DFT results

## ZnGa5Al4 (space group C2/m, no. 12)
r2SCAN results
calculated band gap: 0.0 eV

## KMoO2(PO4) (space group Fddd, no. 70)
r2SCAN results
G-modulus: 20.7 GPa
modulus of elasticity in tension: 53.6 GPa
Poisson ratio: 0.29
density: 3.26 g/cc
bulk modulus: 39.3 GPa
universal anisotropy: 1.4

## ZrPd2Ga (space group Fm-3m)
HSE12 results
lowest optical phonon frequency at Γ (imaginary shown as negative): 55.10 1/cm

## FrMnInF6 (space group Imma, no. 74)
HSE06 results
calculated band gap: 3.4 eV

## Cs2TiF6 (space group Fm-3m, no. 225)
r2SCAN results
cesium electric field gradient (Vzz): 0.00 ×10²¹ V/m²
titanium electric field gradient (Vzz): 0.00 ×10²¹ V/m²
fluorine electric field gradient (Vzz): 3.65 ×10²¹ V/m²
η of the EFG at F: 0.00

## NbPd2Al (space group P4/mmm, no. 123)
HSE06 results
elastic tensor component C13: 165.7 GPa
elastic tensor component C33: 249.5 GPa
elastic tensor component C44: 112.8 GPa
Voigt-Reuss-Hill Poisson ratio ν_VRH: 0.328
aggregate compressional wave velocity VP: 5.586 km s⁻¹
speed of sound (shear waves, polycrystal): 2.828 km s⁻¹

## non-crystalline Zr0.39La0.22Si0.2Y0.19O1.795
r2SCAN+rVV10 results
remark: a learned potential made the glass
ε∞: 3.96
ε_static: 19.5

## CdIn3Sb3Te(11-20) slab (space group R3m, no. 160)
r2SCAN+rVV10 results
surface formation energy: 0.5 J/m²

## kyanite-type Al2GeO5 (space group P-1, no. 2), Ge_i
r2SCAN with HSE06 band edges results
remark: further charges may be stable
no-phonon line energy for hole trapping by the defect in charge state +2: 3.12 eV
E_rel (h⁺ capture at q = +2): 1.46 eV
average phonon energy for hole capture in charge state +2: 71 meV
lower limit on the Huang–Rhys factor for hole capture by a center of charge +2: 20.6
classical activation energy for non-radiative capture of a hole by the defect with charge +2: 0.47 eV
PL band maximum ħω_max for radiative capture of a VBM hole in charge state +2: 1.66 eV

## LiCuIn2Te4 (space group I-4, no. 82)
HSE06 results
density: 5.301 g/cc
mean NN distance: 2.683 angstrom
lattice constant a: 6.333 angstrom
lattice constant c: 12.66 angstrom
mean bond length at the Cu site for 4-fold coordination: 2.623 angstrom
mean bond length at the Li site for 4-fold coordination: 2.734 angstrom

## wurtzite-stannite Cu2CdSiSe4, +3% strain along [010], no Poisson relaxation
r2SCAN results
lowest optical phonon frequency at Γ (imaginary shown as negative): 42.87 1/cm

## Sr4Nb3O10 (space group Pbca, no. 61), wavelength: 633, thickness: 10
r2SCAN, for the best-conducting or the mean polarisation results
lowest plasmon excitation energy (polarization-averaged or polarized along the best-conducting direction): 2.05 eV